Computed values

| formula | symmetry | system | method | remark | result |
|---|---|---|---|---|---|
| Ti₉Ru₁₅Ge₈ | F4̄3m | - | r²SCAN | - | largest local moment 1.10 μB; saturation magnetisation μ_0M_s 0.06 T; unsigned degree of spin polarisation at EF 76 %; energy by which FM order is favored over the best competing order 9 meV per magnetic atom |
| PbCd₂SeTe₂ | P3m1 | - | r2SCAN+SOC | - | hole effective mass (harmonic mean over directions) 0.281 m0 |
| LiOsWO₆ | P4₂nm | 189Os Mössbauer spectrum | r²SCAN | - | osmium isomer shift δIS (rel. to Ir-189 source) -0.13 mm/s |
| Na2FeTcF8 | Cmmm | - | r2SCAN+U shifted to the HSE06 gap | - | computed absorption threshold measured from the band-gap energy 1.36 eV; energy at which direct absorption first reaches 10 per micrometre 3.69 eV; direct contribution to the absorption coefficient at 589 nm 0.00 per μm; ideal solar cell efficiency for a 0.5 μm thick absorber with direct absorption only 0.5 % |
| YLiSe₂ | P3̄m1 | - | r2SCANh | - | computed minimum direct energy gap 3.137 eV |
| Rb3Br2Cl | P-3m1 | - | r2SCAN+rVV10 | - | ΔHf -2.1 eV atom⁻¹ |
| Fe₂RuO₅ | P3̄c1 | - | r2SCAN+U | - | largest local moment 3.91 μB; saturation magnetisation μ_0M_s 0.00 T; unsigned degree of spin polarisation at EF 0.00 % |
| ScAu2Al | Fm-3m | - | r²SCAN | - | bulk modulus 129 GPa |
| InAl₂GaP₃Sb | Pm | - | HSE06 | - | computed band gap 1.0 eV |
| SiO₂ | Fd3̄m | electron carriers | r2SCAN + spin-orbit coupling | - | thermopower at 300 K for a doping level of 1e+18 cm⁻³ -429 μV/K; thermopower at 300 K for a doping level of 1e+19 cm⁻³ -236 μV/K; thermopower at 300 K for a doping level of 1e+20 cm⁻³ -81 μV/K |
| CaAuAs | P6₃/mmc | (101̄2) facet | r2SCAN+rVV10 | - | work function Φ 3.7 eV |
| Sb8Te9 | R-3m | - | r2SCAN+rVV10 | - | average second-order on-site IFC of Sb atoms 72 N/m; average second-order on-site IFC of Te atoms 65 N/m |
| Rb₃SiH₇ | P4/mbm | - | r²SCAN | - | valence-band hole effective mass within the ab plane 1.4 m0; hole effective mass along the c axis 0.96 m0 |
| Ca₃IrAl₃Si₂ | P6̄2m | - | r²SCAN | - | Vzz(Ca) -0.42 ×10²¹ V/m²; EFG asymmetry parameter η at the Ca site 0.19; Ca quadrupolar coupling constant CQ (absolute value) 0.410 MHz; highest NQR transition frequency for Ca 0.088 MHz; Vzz(Al) -1.83 ×10²¹ V/m²; EFG asymmetry parameter η at the Al site 0.59 |
| MnCoPtGa | F4̄3m | (110) facet, 8.4-Å-thick slab | LDA | - | density of states N(E) averaged over approximately EF ± 0.2 eV 0.682 states/eV per atom; spin polarisation in the vicinity of the Fermi level -1.93 %; maximum local spin moment 3.818 μB |
| Y3O4Br | Cmcm | - | r²SCAN | - | ΔHf -3.6 eV atom⁻¹ |
| MgCu₅ | P6̄2m | - | r²SCAN | - | reflectance at a wavelength of 450 nm 63 %; reflectance at a wavelength of 550 nm 73 %; reflectance at a wavelength of 633 nm 81 %; reflectance at a wavelength of 650 nm 83 % |
| Pt₂AgZn | P4/mmm | pressure: 6 GPa | r2SCAN+rVV10 | doubtful | mean magnitude of the group velocity on the Fermi surface 10.24 10⁵ m/s |
| MoPt₂ | Immm | (001) facet, Pt-terminated, with Mo beneath | r²SCAN | - | mean tensile surface stress (τ11 + τ22)/2 3.6 N/m |
| TiCuAl | Cmcm | - | r²SCAN | - | Ti 3d contribution to N(EF) in states per eV per Ti atom 1.03; Cu 3d contribution to N(EF) in states per eV per Cu atom 0.091; Al 3p contribution to N(EF) in states per eV per Al atom 0.17 |
| SrAg₂SiSe₄ | I222 | (001) facet, Ag-terminated, with 2 Se beneath, from the bulk band edges | HSE06 | - | surface electron affinity χ 3.7 eV |
| Ca₄MgGa | C2/c | - | r²SCAN | - | Ca 3d contribution to N(EF) in states per eV per Ca atom 0.83; Ga 4s contribution to N(EF) in states per eV per Ga atom 0.019; Ga 4p contribution to N(EF) in states per eV per Ga atom 0.96 |
| Gd₂SiO₅ | P2₁/c | neutral oxygen vacancy (V_{O}), in the oxygen-rich limit, 4e position at fractional coordinates 0.4, 0.73, 0.55 | r²SCAN | - | formation enthalpy 5.7 eV |
| Cu₃AsSe₂S₂ | Fmm2 | - | r²SCAN | - | average Cu vibrational frequency ωav 123 1/cm; average As vibrational frequency ωav 177 1/cm; average Se vibrational frequency ωav 149 1/cm; average S vibrational frequency ωav 246 1/cm |
| Sc₄In₃Ge | Pmm2 | - | r²SCAN | - | interband contribution to ε2 at 3 eV 9.0; interband contribution to ε2 at 5 eV 13 |
| non-crystalline Mo₃₄W₁₆Si₁₀B₄₀ | - | - | r²SCAN | a learned potential made the glass | harmonic specific heat at 100 K 0.132 kJ/(kg K); harmonic specific heat at 150 K 0.190 kJ/(kg K); harmonic specific heat at 200 K 0.231 kJ/(kg K); harmonic specific heat at 250 K 0.261 kJ/(kg K); harmonic specific heat at 300 K 0.283 kJ/(kg K); harmonic specific heat at 400 K 0.310 kJ/(kg K) |
| Y₂Zn₂In | Cmmm | - | r²SCAN | - | closest Zn–Zn contact distance 2.54 Å; Zn–In nearest-neighbor distance 2.87 Å; Y–Zn nearest-neighbor distance 3.01 Å |
| Rb₅RhTeO₂ | P4/mmm | - | SevenNet-l3i5+D3(BJ) (machine-learned potential) | - | VRH shear modulus G 8.63 GPa; Hill-averaged Young's modulus 22.45 GPa; C11 35.64 GPa; C12 5.50 GPa; C13 10.00 GPa; C33 51.06 GPa |
| Pb2(BO3)Br | P321 | Pm on Pb's site, in the growth that favours it most | r2SCAN with HSE06 band edges | - | E_form at the VBM (q = +1) -1.41 eV; E_form at the VBM (q = 0) 2.18 eV; E_form at the VBM (q = -1) 6.20 eV |
| AgV₄Te₈ | F4̄3m | - | r2SCAN+rVV10 | - | saturation magnetisation μ_0M_s 0.24 T; spin polarisation at the Fermi level -61 % |
| orthorhombic GeS | - | hydrogen at an interstitial site (Hᵢ), optimal growth conditions for forming the defect | r2SCAN+rVV10 with HSE06 band edges | further charges may be stable | energy of defect formation with the Fermi level at the gap centre 1.41 eV |
| Ti₂MnPt₂CuSn₂ | P4̄m2 | - | MACE-MPA-0 (machine-learned potential) | - | bulk modulus 131 GPa |